First-principles data

At the DFT (r2SCAN) level, trigonal NaInSnF6 in P312 shows a unit cell volume of 162.4 Å³ and a number of atoms in the cell of 9.
According to MACE-MPA-0 (machine-learned potential), orthorhombic Cd2MgZnSe4 in P222_1 has a unit cell volume of 442.8 Å³, a number of formula units Z of 2 and a volume per atom of 27.68 Å³.
According to r2SCAN+U, orthorhombic HoCrWO6 in Pna2_1 has a unit cell volume of 408.2 Å³ and a number of atoms in the cell of 36.
At the r2SCAN+SOC level, rhombohedral SrMgCuZn in R3m shows a cell volume V (hexagonal axes) of 290.6 Å³ and a number of formula units Z of 3.
At the r2SCAN+rVV10 level, hexagonal lanthanum tribromide in P6_3/m shows a unit cell volume (Z = 2) of 247.6 Å³ and a volume per atom of 30.95 Å³.
According to DFT (r2SCAN), Be2PCl in I-42d has a conventional cell volume of 257.6 Å³, a number of atoms in the cell of 16 and a volume per atom of 16.10 Å³.
According to r2SCAN+rVV10, NaPrSnS3 in P3m1 has a volume of the unit cell (Z = 1) of 149.7 Å³ and a volume per atom of 24.95 Å³.
According to PET-OMat-S (machine-learned potential), rhombohedral ZnRhF6 in R-3 has a volume of the unit cell (hexagonal axes, 24 atoms) of 314.5 Å³.
According to DFT (r2SCAN), trigonal MnCo6Ir2 in P-31m has a conventional cell volume of 109.0 Å³ and a number of atoms in the cell of 9.
At the hybrid DFT (HSE06) level, cubic Nb3Ru in Pm-3n shows a volume of the conventional unit cell of 134.1 Å³ and a number of atoms in the cell of 8.
At the vdW-DF3-opt2 level, tetragonal strontium monohydride in P4/nmm shows a cell volume V of 103.7 Å³ and a number of formula units Z of 2.
According to DFT (PBEsol), tetragonal BaPbIrGe2 in I4mm has a conventional cell volume of 232.2 Å³ and a number of formula units Z of 2.
According to DFT (PBEsol), trigonal Mg3Cu2Pb2P4 in P-3m1 has a volume of the conventional unit cell of 210.3 Å³ and a number of atoms in the cell of 11.
According to r2SCAN+U, tetragonal K5Ti3F14 in P4/mnc has a unit cell volume of 695.6 Å³, a number of formula units Z of 2 and a volume per atom of 15.81 Å³.
According to PET-OMAD-S (machine-learned potential), HgZnSe2 in P3m1 has a cell volume of 101.7 Å³ and a number of formula units Z of 1.
At the DFT (r2SCAN) level, cubic BaMg2 in Fd-3m shows a conventional cell volume (24 atoms) of 822.7 Å³.